First-principles data

| Formula | Space group | System | Theory | Seebeck coefficient calculated with AMSET at 300 K and a hole concentration of 10¹⁹ cm⁻³ [μV K⁻¹] | (S²σ)_max for hole doping (AMSET, T = 300 K) [μW/(cm K²)] | Maximum p-type power factor along the best axis at 300 K from AMSET [μW/(cm K²)] | Best-to-worst-axis S²σ ratio at 300 K from AMSET, at the hole concentration that maximises the best-axis S²σ | Maximum p-type thermoelectric figure of merit at 300 K (assumed κL) |
|---|---|---|---|---|---|---|---|---|
| Cs2NaPd3IrTe6 | R-3m | temperature: 300, bands: hse06, carriers: holes, doping: 19 | AMSET without the carriers' screening of phonons (r2SCAN's bands fitted to HSE06's, with spin-orbit coupling) | 428 | 12.0 | 13.6 | 1.5 | 0.32 |